[r²SCAN+U] PuNiPbO6 (P-31c, No. 163): electric field gradient Vzz at O = 7.42 ×10²¹ V/m², asymmetry parameter of the electric field gradient at O = 0.92, magnitude of the O quadrupole coupling constant = 4.59 MHz, highest NQR transition frequency for O = 1.23 MHz